First-principles data

## B₂AsP (P-4m2), arsenic antisite on the boron site, at the chemical potential limit most favorable to the defect
r2SCAN with HSE06 band edges results
formation energy with the Fermi level at midgap: 3.86 eV

## Al2SbAs (I-42d), O on As's site, in the growth that favours it most
r2SCAN+rVV10 with HSE06 band edges results
remark: further charges may be stable
formation energy with the Fermi level at midgap: 2.97 eV

## BaAsSe3 (P21/c), Br on Se's site, site 4e at 0.13 0.19 0.95, in the growth that favours it most
r2SCAN+rVV10 with HSE06 band edges results
remark: further charges may be stable
formation energy with the Fermi level at midgap: 1.24 eV

## Ag2CdSiTeSe3 (Cm), Ni on Cd's site, in the growth that favours it most
r2SCAN+rVV10 with HSE06 band edges results
formation energy with the Fermi level at midgap: 0.71 eV